Calculated properties

Q: What does DFT (r2SCAN) give for TlRbBi2S4 (C2)?
A: The volume per atom is 31.5 Å^3/atom.

Q: What does hybrid DFT (HSE06) give for Se on Br's site in CaBr2·6H2O (P321)?
A: The transition level ε(+/0) measured from the VBM is 1.75 eV, the transition level ε(+/0) measured down from the CBM is 3.62 eV, the transition level ε(0/-) measured from the VBM is 2.32 eV and the transition level ε(0/-) measured down from the CBM is 3.05 eV.

Q: What does DFT (r2SCAN) give for IO2F (P212121, orthorhombic) (remark: signs depend on the cell's orientation)?
A: The NLO coefficient d14 is -6.99 pm/V.

Task: estimate the DFT (LDA) result for V4NbC4 (I4/m, tetragonal).
Answer: DOS near EF (about ±0.2 eV) 0.698 states/eV per atom

Q: What does r2SCAN+rVV10 give for K4PbSi2Se6 (C2, monoclinic)?
A: The ⟨V_Bader⟩(K) is 21.7 Å3, the ⟨V_Bader⟩(Pb) is 27.6 Å3, the ⟨V_Bader⟩(Si) is 11.2 Å3 and the ⟨V_Bader⟩(Se) is 40.6 Å3.

Q: What does DFT (r2SCAN) give for TiZnSn (Amm2, orthorhombic)?
A: The ε2 at 0.5 eV excluding the intraband (Drude) term is 48, the ε2 at 0.75 eV excluding the intraband (Drude) term is 36, the ε2 at 1 eV excluding the intraband (Drude) term is 32, the ε2 at 1.25 eV excluding the intraband (Drude) term is 30, the ε2 at 1.5 eV excluding the intraband (Drude) term is 26 and the ε2 at 2 eV excluding the intraband (Drude) term is 23.

Task: estimate the DFT (r2SCAN) result for CsRb4F5 (C2/m, monoclinic).
Answer: electric field gradient Vzz at Cs 3.30 ×10²¹ V/m², ηQ(Cs) 0.57, Cs quadrupolar coupling magnitude 0.274 MHz and highest Cs NQR frequency 0.057 MHz

Task: estimate the r2SCAN+rVV10 result for the Ta(110)/Ta-ended TaN(10−12) (tungsten carbide structure) interface (remark: this method failed its lab check).
Answer: interfacial work of separation 4.08 J/m², min(W_sep, 2γ_metal) 4.08 J/m² and contact angle θ 65 degrees